{"formula": "LaHfAu2Ga2", "sg": "P-6m2, no. 187", "xc": "r2SCAN", "5d orbital population per La atom (occupied states)": 2.1, "occupied La 5d band center relative to the Fermi level [eV]": -2.09, "4f orbital population per La atom (occupied states)": 0.1, "occupied La 4f band center relative to the Fermi level [eV]": -1.79, "5d orbital population per Hf atom (occupied states)": 3.0, "occupied Hf 5d band center relative to the Fermi level [eV]": -2.75}
{"formula": "OI-HfO2", "case": "Er replacing Hf (ErHf)", "xc": "r2SCAN with HSE06 band edges", "remark": "4f levels left out", "acceptor level (0/−) above E_v [eV]": 0.86, "acceptor level (0/−) below E_c [eV]": 5.11}
{"formula": "Cs5N2I4", "sg": "P2/m, no. 10", "xc": "r2SCAN+rVV10", "5p orbital population per Cs atom (occupied states)": 6.0, "normalized first moment of the occupied Cs 5p projected density of states about the VBM [eV]": -10.59, "2p orbital population per N atom (occupied states)": 3.4, "normalized first moment of the occupied N 2p projected density of states about the VBM [eV]": -7.04, "5p orbital population per I atom (occupied states)": 5.7, "normalized first moment of the occupied I 5p projected density of states about the VBM [eV]": -4.05}
{"formula": "AgZn2F5", "sg": "Cmcm", "case": "holes", "xc": "r2SCAN with spin–orbit coupling", "Seebeck coefficient S at T = 600 K and doping concentration 1e+18 cm⁻³ [uV/K]": 811, "Seebeck coefficient S at T = 600 K and doping concentration 1e+19 cm⁻³ [uV/K]": 613, "Seebeck coefficient S at T = 600 K and doping concentration 1e+20 cm⁻³ [uV/K]": 414, "Seebeck coefficient S at T = 600 K and doping concentration 1e+21 cm⁻³ [uV/K]": 212}
{"formula": "SrGeMoO5", "sg": "C2/c", "xc": "r2SCAN+U shifted to the HSE06 gap", "refractive index for 589 nm light polarised parallel to the c-axis": 0.69, "index of refraction for 589 nm light polarized perpendicular to the bc-plane": 2.00, "refractive index at 589 nm for light polarized along b": 2.01}
{"formula": "WH", "sg": "P6_3/mmc, no. 194", "xc": "r2SCAN with spin–orbit coupling", "remark": "The undoped crystal's own electrons and holes change the coefficient by 10 μV/K or more up to 10²¹ per cm³ at 300 K, up to 10²¹ at 600 K and up to 10²¹ at 900 K, and the second set's often at heavier doping and lower temperature too. Those values hang on the overlap, and on giving electrons and holes the same relaxation time. r2SCAN can close a real gap", "intrinsic Seebeck coefficient at 300 K [uV/K]": 0, "intrinsic Seebeck coefficient at 600 K [uV/K]": 2, "intrinsic Seebeck coefficient at 900 K [uV/K]": 3}
{"formula": "Cs3Y3PuS8", "sg": "R-3m, no. 166", "xc": "r2SCAN+rVV10", "volume [Å³/atom]": 30.4}
{"formula": "InVBr2F", "sg": "P4/mmm", "xc": "r2SCAN+U shifted to the HSE06 gap", "n(0)": 2.22, "optical dielectric constant": 4.93, "optical constant n at 589 nm": 2.40, "long-wavelength birefringence": 0.045, "birefringence value (Δn) at λ = 589 nm": 0.053, "direct optical absorption onset E_onset at 1 μm⁻¹ [eV]": 2.26}
{"formula": "cubic Pt (110) on top of monoclinic ZrMo2O8 (001)", "xc": "r2SCAN+rVV10", "remark": "this method failed a lab check: work of separation", "work of separation [J/m²]": 1.18}
{"formula": "rutile TiO2", "sg": "P4_2/mnm, no. 136", "case": "H replacing O (HO)", "xc": "DD-RSH-CAM", "remark": "further charges may be stable", "zero-phonon line for hole capture in charge state 0 [eV]": 3.13, "relaxation energy for hole capture in charge state 0 [eV]": 1.07, "average phonon energy ⟨ħω⟩ for hole trapping at a defect of charge 0 [meV]": 91, "lower bound on the Huang–Rhys factor S for hole capture in charge state 0": 11.8, "emission peak energy for radiative hole capture in charge state 0 [eV]": 2.06}
{"formula": "Na2Ti(PO4)2", "sg": "P-3, no. 147", "xc": "r2SCAN", "magnitude of the Ti quadrupole coupling constant [MHz]": 2.31, "highest nuclear quadrupole resonance frequency of titanium [MHz]": 0.496, "electric field gradient (EFG) V_zz at phosphorus nuclei [×10²¹ V/m²]": -2.90, "(V_xx − V_yy)/V_zz at the P site": 0.00}
{"formula": "Mg6NiO8", "sg": "Fm-3m, no. 225", "xc": "r2SCAN+U", "volume [Å³/atom]": 9.6}
{"formula": "WPdPt", "sg": "Cmcm, no. 63", "case": "+1.2% (100) biaxial strain", "xc": "r2SCAN", "lattice constant a [Å]": 2.721, "lattice constant b [Å]": 14.79, "c-axis lattice parameter [Å]": 4.542, "D_calc [g/cm^3]": 17.64, "average nearest-neighbor distance ⟨d_NN⟩ [Å]": 2.721, "shortest bond length from W to its first coordination sphere [Å]": 2.721}
{"formula": "TiO2 (101) (P4_2/mnm)/monoclinic ZnSiO3 (100) interface", "xc": "r2SCAN+rVV10 with HSE06 band edges", "ΔE_v (TiO2 relative to ZnSiO3) [eV]": 1.43, "ΔE_c (TiO2 relative to ZnSiO3) [eV]": -0.75}
{"formula": "Sr3TeS2", "sg": "Immm, no. 71", "case": "S on the Te site (STe), growth conditions most conducive to defect formation", "xc": "r2SCAN+rVV10 with HSE06 band edges", "remark": "Its formation energy is below zero at every Fermi level, so either the crystal takes up this defect in bulk, or a competing phase that would limit it isn't listed", "formation energy E_f of the defect with charge 0 for a Fermi level at the top of the valence band [eV]": -0.14}
{"formula": "CrPSe4", "sg": "P-1, no. 2", "xc": "r2SCAN+rVV10", "hull distance [meV/atom]": 51, "energy of cohesion [eV/atom]": 3.39, "D_calc [g/cm^3]": 4.40}
{"formula": "In7RhGeO8", "sg": "F-43m", "case": "holes", "xc": "HSE06 with spin–orbit coupling", "Seebeck coefficient S at T = 300 K and doping concentration 1e+18 cm⁻³ [uV/K]": 841, "Seebeck coefficient S at T = 300 K and doping concentration 1e+19 cm⁻³ [uV/K]": 643, "Seebeck coefficient S at T = 300 K and doping concentration 1e+20 cm⁻³ [uV/K]": 444, "Seebeck coefficient S at T = 300 K and doping concentration 1e+21 cm⁻³ [uV/K]": 246}
{"formula": "LiHo3Ge2O8F2", "sg": "C2/c, no. 15", "case": "F on the O site (FO), 8f position, fractional coordinates 0.23, 0.41, 0.67, synthesis conditions most favouring the defect", "xc": "r2SCAN with HSE06 band edges", "formation energy E_f of the defect with charge +1 for a Fermi level at the top of the valence band [eV]": -2.47, "formation energy E_f of the defect with charge 0 for a Fermi level at the top of the valence band [eV]": 2.12, "formation energy E_f of the defect with charge -1 for a Fermi level at the top of the valence band [eV]": 6.19}
{"formula": "Sr3FeScO6", "sg": "R-3c, no. 167", "xc": "HSE06", "calculated E_g [eV]": 3.41}
{"formula": "SbICl6", "sg": "P-42_1m, no. 113", "xc": "r2SCAN+D3(BJ)", "volume [Å³/atom]": 32.2}
{"formula": "RbNaF2", "sg": "P4/nmm", "xc": "r2SCAN", "electric field gradient (EFG) V_zz at rubidium nuclei [×10²¹ V/m²]": 0.072, "(V_xx − V_yy)/V_zz at the Rb site": 0.00, "magnitude of the Rb quadrupole coupling constant [MHz]": 0.233, "highest nuclear quadrupole resonance frequency of rubidium [MHz]": 0.117, "electric field gradient (EFG) V_zz at sodium nuclei [×10²¹ V/m²]": 0.59, "(V_xx − V_yy)/V_zz at the Na site": 0.00}
{"formula": "ZnSnP4O12", "sg": "C2/c, no. 15", "case": "Sn-119 Moessbauer spectrometry", "xc": "r2SCAN", "tin isomer shift referenced to SnO2 or CaSnO3 [mm/s]": 4.72, "Mössbauer quadrupole splitting of tin [mm/s]": -0.41, "electric field gradient (EFG) V_zz at tin nuclei [×10²¹ V/m²]": 4.80, "(V_xx − V_yy)/V_zz at the Sn site": 0.45}
{"formula": "F-43m BN(100) on I4/mmm SnF4(001)", "xc": "r2SCAN+rVV10 with HSE06 band edges", "ΔE_v (BN relative to SnF4) [eV]": 2.60, "ΔE_c (BN relative to SnF4) [eV]": 2.84}
{"formula": "Cs4AuCuAs2", "sg": "C2/m, no. 12", "case": "-1.5% axial strain in the [100] direction", "xc": "HSE06", "calculated lowest direct bandgap [eV]": 1.785}